First-principles data

According to DFT-r2SCAN, CoFe4 (I4/mmm) has a minimum Fe–Co interatomic distance of 2.45 Å and a NN Fe–Fe separation of 2.46 Å.
According to DFT-r2SCAN, barium disilicide (P4_332) has a NN Si–Si separation of 2.45 Å and a minimum Ba–Si interatomic distance of 3.40 Å.
According to r2SCAN+U+rVV10, Cl6LiMnSr (C2) has a minimum Mn–Cl interatomic distance of 2.32 Å, a minimum Li–Cl interatomic distance of 2.40 Å and a minimum Sr–Cl interatomic distance of 2.83 Å.
At the r2SCAN+U level, copper oxychloride (P2_1/c) shows a minimum O–H interatomic distance of 0.97 Å, a minimum Cu–O interatomic distance of 1.93 Å and a minimum H–Cl interatomic distance of 2.08 Å.
At the DFT-r2SCAN level, NbZn3Zr4 (P4/mmm) shows a minimum Zr–Zn interatomic distance of 2.90 Å and a minimum Zr–Nb interatomic distance of 2.93 Å.
At the DFT-r2SCAN level, AuCaGaLa (F-43m) shows a minimum Ca–Au interatomic distance of 3.21 Å, a minimum La–Au interatomic distance of 3.21 Å and a minimum La–Ga interatomic distance of 3.21 Å.
At the r2SCAN+rVV10 level, ordered W0.75Mo0.25Se2 (P-6m2) shows a minimum Mo–Se interatomic distance of 2.53 Å and a minimum W–Se interatomic distance of 2.53 Å.
At the DFT-r2SCAN level, Na2InGaO4 (P2/m) shows a minimum Ga–O interatomic distance of 2.03 Å, a minimum In–O interatomic distance of 2.17 Å and a minimum Na–O interatomic distance of 2.34 Å.
At the r2SCAN+rVV10 level, Br6Cs2SbTl (P2_1/c) shows a minimum Sb–Br interatomic distance of 2.80 Å, a minimum Tl–Br interatomic distance of 3.15 Å and a minimum Cs–Br interatomic distance of 3.61 Å.
According to DFT-r2SCAN, Co3Ga2Pr (P6/mmm) has a NN Co–Co separation of 2.47 Å, a minimum Co–Ga interatomic distance of 2.48 Å and a minimum Pr–Co interatomic distance of 2.84 Å.
According to DFT-r2SCAN, Ge2K5LiO7 (P2_1/c) has a minimum Ge–O interatomic distance of 1.74 Å, a minimum Li–O interatomic distance of 1.91 Å and a minimum K–O interatomic distance of 2.63 Å.
According to r2SCAN+rVV10, C26H10F2N4Se2 (P-1) has a minimum C–H interatomic distance of 1.08 Å, a minimum C–N interatomic distance of 1.16 Å, a minimum C–F interatomic distance of 1.33 Å, a NN C–C separation of 1.35 Å and a minimum C–Se interatomic distance of 1.88 Å.
At the DFT-r2SCAN level, Au2Ba5In (I4/mcm) shows a NN Au–Au separation of 3.11 Å, a minimum Ba–Au interatomic distance of 3.45 Å and a minimum Ba–In interatomic distance of 3.79 Å.
At the DFT-r2SCAN level, Sr3Sn5 (Cmcm) shows a NN Sn–Sn separation of 3.00 Å and a minimum Sr–Sn interatomic distance of 3.34 Å.
At the DFT-r2SCAN level, FH3MgRb2 (Immm) shows a minimum Mg–H interatomic distance of 1.98 Å, a minimum Mg–F interatomic distance of 2.07 Å and a minimum Rb–F interatomic distance of 2.89 Å.
At the DFT-r2SCAN level, Co6Si4Zr (P-6m2) shows a minimum Co–Si interatomic distance of 2.25 Å and a minimum Zr–Si interatomic distance of 2.84 Å.
At the r2SCAN+rVV10 level, Cs2RbUS4 (P2/m) shows a minimum U–S interatomic distance of 2.52 Å, a minimum Rb–S interatomic distance of 3.20 Å and a minimum Cs–S interatomic distance of 3.34 Å.
According to DFT-r2SCAN, Mg3RhAl3Ge2 (P-62m) has a minimum Rh–Al interatomic distance of 2.56 Å, a minimum Al–Ge interatomic distance of 2.61 Å and a minimum Mg–Rh interatomic distance of 2.71 Å.
According to DFT-r2SCAN, TmNi2B2C (I4/mmm) has a minimum B–C interatomic distance of 1.49 Å, a minimum Ni–B interatomic distance of 2.07 Å and a minimum Tm–C interatomic distance of 2.45 Å.
At the DFT-r2SCAN level, Ag2F2GeO2 (C2/m) shows a minimum Ge–F interatomic distance of 1.88 Å, a minimum Ge–O interatomic distance of 1.88 Å and a minimum Ag–F interatomic distance of 2.29 Å.
According to r2SCAN+rVV10, Ba3P4Si2 (C2/c) has a minimum Si–P interatomic distance of 2.20 Å and a minimum Ba–P interatomic distance of 3.19 Å.
At the DFT-r2SCAN level, Cd4OS3 (Pmn2_1) shows a minimum Cd–O interatomic distance of 2.21 Å and a minimum Cd–S interatomic distance of 2.52 Å.
According to DFT-r2SCAN, Sr2Cu3ZnAl4 (P-4m2) has a minimum Cu–Al interatomic distance of 2.53 Å, a minimum Zn–Al interatomic distance of 2.54 Å and a minimum Sr–Al interatomic distance of 3.30 Å.
At the r2SCAN+rVV10 level, C12H12N2S2 (P2_1/c) shows a minimum C–H interatomic distance of 1.08 Å, a minimum C–N interatomic distance of 1.33 Å, a NN C–C separation of 1.39 Å and a minimum C–S interatomic distance of 1.74 Å.
At the r2SCAN+rVV10 level, Au3CuSb4Sr2 (P-4m2) shows a minimum Au–Sb interatomic distance of 2.64 Å, a minimum Cu–Sb interatomic distance of 2.73 Å and a minimum Sr–Sb interatomic distance of 3.51 Å.
According to DFT-r2SCAN, F8NaNp2 (P-1) has a minimum Np–F interatomic distance of 2.28 Å and a minimum Na–F interatomic distance of 2.31 Å.
According to DFT-r2SCAN, Cu3O14P4 (P-1) has a minimum P–O interatomic distance of 1.49 Å and a minimum Cu–O interatomic distance of 1.83 Å.
At the DFT-r2SCAN level, Ag3ClS (P2_1) shows a minimum Ag–S interatomic distance of 2.46 Å and a minimum Ag–Cl interatomic distance of 2.50 Å.
At the DFT-r2SCAN level, BiNa3O3 (I-43m) shows a minimum Bi–O interatomic distance of 2.06 Å and a minimum Na–O interatomic distance of 2.32 Å.
According to DFT-r2SCAN, F6HgRh (R-3) has a minimum Rh–F interatomic distance of 1.92 Å and a minimum Hg–F interatomic distance of 2.31 Å.
According to r2SCAN+rVV10, C10H6AgNO2 (C2/c) has a minimum C–H interatomic distance of 1.08 Å, a minimum C–O interatomic distance of 1.26 Å, a minimum C–N interatomic distance of 1.32 Å, a NN C–C separation of 1.37 Å and a minimum Ag–O interatomic distance of 2.22 Å.
According to DFT-r2SCAN, In2Ti3V (P-3m1) has a minimum Ti–In interatomic distance of 2.77 Å and a minimum Ti–V interatomic distance of 2.86 Å.